Calculated properties

Formula, Space group, Functional, Remark, Result
Cr2 O5, "C2/m, #12", r²SCAN+U, -, cell volume V (Z = 2) 184.7 Å³
hessite (Ag2Te), -, r2SCAN meta-GGA, -, volume of the unit cell (12 atoms) 276.6 Å³; volume per atom 23.05 Å³
K1 Mg4 Sr1, "F-43m, #216", mBEEF, -, unit-cell volume (24 atoms) 778.6 Å³; volume per atom 32.44 Å³
La2 Ni1 Rh2, "Cmce, #64", r2SCAN meta-GGA, -, unit cell volume 412.8 Å³; number of formula units Z 4; volume per atom 20.64 Å³
Ru3 Sb1, "Pm-3m, #221", DFT (PBEsol), -, volume of the unit cell (4 atoms) 59.46 Å³
Ba2Sr2GeTe2, Fdd2, r²SCANh, -, conventional cell volume (56 atoms) 2095 Å³
L12-ordered Fe3Pt, -, r2SCAN meta-GGA, -, cell volume (4 atoms) 53.04 Å³
CoZrBr6, R3, r²SCAN+U, -, "volume of the conventional unit cell (hexagonal axes, Z = 3) 746.4 Å³"
Au3 In1 O2, "Pmma, #51", MACE-MPA-0 (machine-learned potential), -, unit cell volume 229.1 Å³; number of atoms in the cell 12
Cs3 Se4 V1, "Pnma, #62", r²SCAN+rVV10, -, unit-cell volume (32 atoms) 1187 Å³; volume per atom 37.08 Å³
In1 Na1 Te2, "I-42d, #122", r2SCAN meta-GGA, -, unit cell volume 613.8 Å³; number of formula units Z 4
Cu1 Ni3 P4 Sr2, "P-4m2, #115", PET-OMat-S (machine-learned potential), -, unit cell volume 158.3 Å³; number of formula units Z 1; volume per atom 15.83 Å³
C1 Ge1 Sn1 V1, "Pmm2, #25", MACE-MPA-0 (machine-learned potential), doubtful: it relaxed to a cell whose proportions differ from the given one's by over 8%, unit cell volume 72.87 Å³; number of atoms in the cell 4
monoclinic NiTi, -, HSE06 hybrid DFT, -, volume of the conventional unit cell 53.71 Å³; number of formula units Z 2
As3 Ga2 In3 P1 Sb1, "Cm, #8", r2SCAN meta-GGA, -, cell volume V (40 atoms) 1077 Å³
Hf1 Pt1 Rh1 Zn1, "I-4m2, #119", PET-OMat-S (machine-learned potential), -, volume of the conventional unit cell 127.0 Å³; number of formula units Z 2
P2 Rh1 Sc6, "P-62m, #189", DFT-LDA, -, unit cell volume (9 atoms) 162.1 Å³
bcc Fe, "Im-3m, #229", EAM (force field), -, unit cell volume 23.54 Å³; number of atoms in the cell 2
Bi1 Sb3 Se1 Te5, "Cm, #8", PBE+D3(BJ), -, unit-cell volume (Z = 2) 611.6 Å³
O1 S2 Y2, "Cmc2_1, #36", r²SCAN+D3(BJ), doubtful, unit cell volume 386.3 Å³; number of formula units Z 4
Ba2 Bi2 Zn1, "Ibam, #72", DFT (PBEsol), -, cell volume (Z = 4) 727.2 Å³
Al1 Ge1 Pt5, "P4/mmm, #123", r²SCAN+SOC, -, volume of the unit cell (7 atoms) 108.6 Å³; volume per atom 15.51 Å³
As2 Bi1 Ni2 Sb1, "P2_1, #4", PET-OMat-S (machine-learned potential), -, cell volume (Z = 2) 228.6 Å³
Bi3Cd5O12, P-62m, r2SCAN meta-GGA, -, conventional cell volume (Z = 1) 268.4 Å³
Al1 Cu1 Ni1 Ru1, "F-43m, #216", DFT (PBE), -, conventional cell volume 203.2 Å³; number of atoms in the cell 16
Pb2 Y1 Zn1, "P4/nmm, #129", r2SCAN meta-GGA, -, cell volume V 199.5 Å³; number of formula units Z 2
Hf3 Sb2 W3, "R32, #155", r2SCAN meta-GGA, -, unit cell volume (hexagonal axes) 445.6 Å³; number of atoms in the cell 24
B-V2O5, C2/c, r2SCAN meta-GGA, -, unit cell volume 285.6 Å³; number of formula units Z 4; volume per atom 10.20 Å³
Mn2CuAl3, Cmmm, r2SCAN meta-GGA, -, unit cell volume (Z = 2) 162.0 Å³
Cd2 Se1 Te3 Zn2, "R3m, #160", PET-MAD-S 1.6 (machine-learned potential), -, cell volume V (hexagonal axes) 724.2 Å³; number of formula units Z 3
Pd1 Pt1 Sc2, "P4/mmm, #123", PET-OMat-S (machine-learned potential), -, unit cell volume 290.6 Å³; number of formula units Z 4; volume per atom 18.16 Å³
C2 Ta2 Ti1, "Immm, #71", HSE06 hybrid DFT, -, volume of the unit cell 126.1 Å³; number of formula units Z 2; volume per atom 12.61 Å³